DFT results

According to r2SCAN, Cu4Zn3Ga [P4/mmm] has a formation energy from the elements of -0.1 eV atom⁻¹.

According to r2SCAN, YIrIn [P-62m] has an unscreened Drude plasma energy of 3.24 eV, a lowest principal unscreened plasma frequency of 2.63 eV, a lowest-energy plasmon of 13.63 eV, a localized surface plasmon resonance quality factor −ε1/ε2 at 633 nm of 0.06, a percentage of solar radiation absorbed by an opaque slab of 42 % and a luminous transmittance of a 10 nm thick film of 30 %.

At the r²SCAN+rVV10 level, NpTlBr6 [#12] shows an in-plane me* of 14 m0, a conduction-band density-of-states effective mass of 7.2 m0, an effective density of states in the conduction band at 300 K of 4.9e+20 cm^-3, a ΔE to next CB (same spin) of 0.00 eV, a mh* of 5.3 m0 and an in-plane effective mass of holes of 22 m0.

At the r2SCAN level, MnCaGe [#129] (at a temperature of 300 K) shows a lattice thermal conductivity of 6.7 W/(m K), a phonon thermal conductivity of the isotopically pure crystal of 7.1 W/(m K), a κ_lat (grain size 100 nm) of 4.8 W/(m K), a lattice component of thermal diffusivity of 3.7 mm²/s, a CV of 1.84 MJ/(m³ K) and a heat-capacity-weighted anharmonic linewidth (% of frequency) of 0.57.

At the r²SCAN+rVV10 level, Im-3m W(110) on R-3m KTbS2(0001) (remark: this method failed a lab check: work of separation) shows a work of separation of 0.37 J/m².

At the r2SCAN level, LaFeAsO [P4/nmm] shows an electron effective mass in the ab plane of 0.64 m0 and a me* along c of 3.4 m0.

At the MS2 level, Sn3SrSe4 [#65] (remark: doubtful: it includes the strain energy of another functional's geometry) shows a formation energy from the elements of -0.8 eV atom⁻¹.

According to r²SCAN + spin-orbit coupling, p-type carriers in AlGaZnSe4 [#82] has a 300 K Seebeck coefficient when doped to 1e+18 carriers per cubic centimeter of 552 uV/K, a 300 K Seebeck coefficient when doped to 1e+19 carriers per cubic centimeter of 356 uV/K, a 300 K Seebeck coefficient when doped to 1e+20 carriers per cubic centimeter of 176 uV/K and a 300 K Seebeck coefficient when doped to 1e+21 carriers per cubic centimeter of 67 uV/K.

At the r2SCAN level, Ni15Sr2Li2 [#166] shows a net magnetization of 0.4 μ_B/atom.

At the r2SCAN level, FeTaSi [#62] shows a net magnetization of 0.0 μ_B/atom.

According to r2SCAN, Ga4RhBa [#51] has a ħω_p of 3.85 eV, an rms band velocity at the Fermi level of 5.92 ×10⁵ m/s, a λ × ρ0 of 20.7 ×10⁻¹⁶ Ω m², a ħω_p,min of 3.22 eV, a maximum plasma frequency of 4.44 eV and a product of bulk resistivity and mean free path (ρ0λ) along the optimal axis of 16.3 ×10⁻¹⁶ Ω m².

According to r2SCAN, NiGa2 [I4/mmm] has an interband ε2 averaged over 800–2500 nm of 20.